Within r2SCAN, AlInAuCuTe4 (I-4) is found to have a volume of the conventional unit cell (16 atoms) of 482.3 Å³. Cs2HI (P4/mbm) was studied in PET-OMAD-S+D3(BJ) (machine-learned potential), where its volume of the conventional unit cell equals 298.1 Å³ and its number of atoms in the cell equals 8. Within PET-OMat-S (machine-learned potential), Cd4SeSTe2 (Pm) is found to have a volume of the conventional unit cell of 256.3 Å³, a number of formula units Z of 1 and a volume per atom of 32.04 Å³. WMoSc4N8 (F222) was studied in MACE-MPA-0+D3(BJ) (machine-learned potential), where its volume of the conventional unit cell equals 718.4 Å³ and its number of atoms in the cell equals 56. Within rev-vdW-DF2, antimony selenobromide (P63mc) is found to have a volume of the conventional unit cell of 179.3 Å³ and a number of formula units Z of 2. Within r2SCAN, BaMg3Ag2 (P6/mmm) is found to have a volume of the conventional unit cell (Z = 3) of 459.7 Å³. Within r2SCAN, IrBiCa2O8 (Cmmm) is found to have a volume of the conventional unit cell (24 atoms) of 333.8 Å³. C15 Zn2Hf was studied in PBEsol, where its volume of the conventional unit cell (24 atoms) equals 378.3 Å³. BTaO4 (F-43m) was studied in PBEsol, where its volume of the conventional unit cell equals 439.3 Å³ and its number of atoms in the cell equals 24. potassium tantalate (R-3) was studied in MACE-MPA-0 (machine-learned potential), where its volume of the conventional unit cell (hexagonal axes) equals 475.5 Å³, its number of atoms in the cell equals 30 and its volume per atom equals 15.85 Å³. Within GFN1-xTB (tight binding), Al4GaAs5 (Cm) is found to have a volume of the conventional unit cell of 442.8 Å³ and a number of formula units Z of 2. Hf2ZrSiO8 (Pm) was studied in MACE-MPA-0 (machine-learned potential), where its volume of the conventional unit cell (12 atoms) equals 227.7 Å³. Within PBEsol, Al4AsN3 (P-43m) is found to have a volume of the conventional unit cell of 104.2 Å³ and a number of formula units Z of 1. Ru2BaGe2 (I4/mmm) was studied in r2SCAN, where its volume of the conventional unit cell (Z = 2) equals 213.5 Å³. Within r2SCAN+rVV10, CsHgSbSe3 (Cmc21) is found to have a volume of the conventional unit cell (24 atoms) of 760.6 Å³. Within LDA, Al4Te2SeS (P3m1) is found to have a volume of the conventional unit cell (8 atoms) of 208.8 Å³ and a volume per atom of 26.09 Å³.